{"formula": "BiTaO4", "sg": "Pnna", "xc": "r²SCAN", "cell volume V [Å³]": 332.9, "number of atoms in the cell": 24}
{"formula": "AlAsSiSe", "sg": "P3m1", "xc": "r2SCAN+D3(BJ)", "cell volume V [Å³]": 95.54, "number of formula units Z": 1}